DFT results

Calculations on SiS2 (Pna21) with r2SCAN yield an average Bader charge of Si of 2.67 e and an average Bader charge of S of -1.34 e. With r2SCAN+rVV10, we obtain for C10H8BiCl3N2 (P-1) a density of states effective mass for electrons of 2.6 m0, an electron effective density of states (Nc) at 300 K of 1.1e+20 cm^-3, an energy separation between the two lowest conduction bands of 0.03 eV, an effective mass of holes of 7.8 m0, a hole DOS mass m_dh of 7.1 m0 and a N_V (300 K) of 4.8e+20 cm^-3. Calculations on Al2CO (R-3m) (at 3 GPa) with B3PW91 yield a calculated smallest direct gap of 2.250 eV. Calculations on Sn2SF2 (No. 12) with r2SCAN+rVV10 shifted to the HSE06 gap yield a RI at 589 nm (vibration direction 45° from a) of 2.40, a refractive index at 589 nm for light polarized along b of 2.71 and a refractive index at 44° from [001] at a wavelength of 589 nm of 3.13. Calculations on conduction-band electrons in LiBF4 (No. 152) with HSE06 + spin-orbit coupling yield a max. power factor/τ (T = 300 K) of 3.5 ×10¹⁰ W/(m K² s), a max. power factor/τ (T = 600 K) of 10 ×10¹⁰ W/(m K² s) and a max. power factor/τ (T = 900 K) of 18 ×10¹⁰ W/(m K² s). With r2SCAN+rVV10, we obtain for ZnTmCsSe3 (No. 63) (T/K = 300) a cubic-to-harmonic force ratio in percent at classical thermal displacements of 20, a percentage contribution of four-phonon processes to the scattering of heat-carrying phonons of 13 and a coherences' conductivity κ_C as a percentage of total lattice thermal conductivity of 5. Experiment gives Fe2C (χ, C2/c) a saturation moment per atom of 1.17 μB. Calculations on Fe2C (Pnnm) with r2SCAN (remark: the magnetic order is undecided) yield a largest local moment of 1.94 Bohr magnetons, a saturation magnetisation μ_0M_s of 1.58 T, an abs(P(E_F)) of 68 % and an energy of the lowest non-ferromagnetic order relative to the ferromagnetic state of 3 meV per magnetic atom. Calculations on cubic CdO2 (No. 205) with r2SCAN yield a bulk modulus of 126 GPa. Calculations on P-3c1 Mg4Ta2O9 (0001) on P63/mmc Al5C3N (0001) with r2SCAN+rVV10 with HSE06 band edges yield a valence band offset (Mg4Ta2O9 relative to Al5C3N) of -2.57 eV and a conduction band offset (Mg4Ta2O9 relative to Al5C3N) of 1.01 eV. With PBEsol, we obtain for AlRhTa (No. 74) a volume per atom of 14.9 Å³/atom. With r2SCAN, we obtain for Lu2CaO4 (No. 63) a conduction-band Fröhlich electron–phonon coupling constant of 2.75, an electron polaron binding energy E_p of 175 meV, an effective mass of the electron polaron of 1.3 m0, a hole Fröhlich coupling constant of 4.66, a polaronic binding energy of a hole of 323 meV and an average LO phonon energy of 62 meV. With PBEsol, we obtain for Fe2La3Ge2 (No. 71) a lowest zone-centre optic mode frequency (negative when imaginary) of 57.04 1/cm.